We ran r2SCAN on PbCl₃ [No. 225] and found that its unit-cell volume (32 atoms) is 1240 Å³ and its volume per atom is 38.76 Å³.
We ran PBEsol on Nb₂HfSi₂ [No. 127] and found that its unit cell volume is 161.2 Å³ and its number of atoms in the cell is 10.
When TaLaBa₂O₆ [No. 87] is calculated with r2SCAN+rVV10, the unit cell volume is 320.2 Å³ and the number of formula units Z is 2.
When SrCd₂Br₆ [No. 189] is calculated with PET-MAD-S 1.6 (machine-learned potential), the unit cell volume (Z = 1) is 252.2 Å³.
We ran PET-MAD-S 1.6 (machine-learned potential) on MgGePAs [No. 24] and found that its unit cell volume (Z = 4) is 375.1 Å³ and its volume per atom is 23.44 Å³.
We ran r2SCAN+U+rVV10 on K₂VO₉Se₂ [No. 9] and found that its unit cell volume (56 atoms) is 847.8 Å³.
When ZnFr₄P₂ [No. 166] is calculated with HSE06, the cell volume V (hexagonal axes) is 959.2 Å³ and the number of atoms in the cell is 21.
When Ga₃Nb₄Ta₂C₃ [No. 15] is calculated with r2SCAN, the unit cell volume is 689.3 Å³ and the number of formula units Z is 4.
When Sn₂MgSSe₂ [No. 164] is calculated with PBE, the conventional cell volume (Z = 1) is 148.7 Å³.
We ran HSE12s on rutile-type ruthenium(IV) oxide and found that its unit cell volume (Z = 2) is 60.53 Å³.
We ran r2SCAN+D3(BJ) on C5F2BrI2N [P21/c] and found that its cell volume (44 atoms) is 883.6 Å³.
When MnTe2 [P-3m1] is calculated with r2SCAN, the volume of the conventional unit cell is 81.93 Å³ and the number of atoms in the cell is 3.